Calculated properties

- Ba₂Mg₅Sn₃ (Ibam): r2SCAN meta-GGA V_zz at the Ba nucleus 2.92 ×10²¹ V/m², asymmetry parameter of the electric field gradient at Ba 0.49, Ba NQCC (absolute value) 16.6 MHz, highest NQR transition frequency for Ba 8.65 MHz
- Ca3BN3 (P63/m): r2SCAN meta-GGA energy above the ground-state hull 78 meV/atom, cohesion energy 5.02 eV/atom, theoretical density 2.92 g/cm^3
- Ca₂SbI (R-3m): DFT-LDA formation energy -1.46 eV/atom
- FeNiCu₂ (R3m): r2SCAN meta-GGA total magnetic moment per atom 0.00 μ_B/atom